Calculated properties

Q: What does r²SCAN+rVV10 give for C₈H₁₀N₂O₃ (space group Cc)?
A: The hull distance is 275 meV per atom, the E_coh per atom is 4.73 eV/atom and the density ρ is 1.45 g/cc.

Q: What does DFT-r2SCAN give for Ca₂AlGeAs (space group P2₁/m)?
A: The hull distance is 32 meV per atom, the E_coh per atom is 3.80 eV/atom and the density ρ is 3.44 g/cc.

Task: estimate the DFT-r2SCAN result for Fr2RbNbF6 (space group Fm-3m).
Answer: hull distance 16 meV per atom, density ρ 5.66 g/cc and ΔE_f with SOC -3.020 eV/atom

Q: What does r²SCAN+rVV10 give for Cs2CdI3Cl (space group Immm)?
A: The hull distance is 30 meV per atom, the E_coh per atom is 2.72 eV/atom, the density ρ is 4.45 g/cc and the ΔE_f with SOC is -1.484 eV/atom.